Computed values

Y2MgRu2 (Immm, #71) by r²SCAN (remark: the magnetic order is undecided) → maximum local moment m_max 0.42 μ_B, magnetization 0.00 T, magnitude of the spin polarization at the Fermi level 0.0 %, energy advantage of parallel spin alignment over the best alternative arrangement -3 meV per magnetic atom
NiPd2Cu (R-3m, #166) by r²SCAN → maximum local moment m_max 1.07 μ_B, magnetization 0.29 T, magnitude of the spin polarization at the Fermi level 61 %, energy advantage of parallel spin alignment over the best alternative arrangement 18 meV per magnetic atom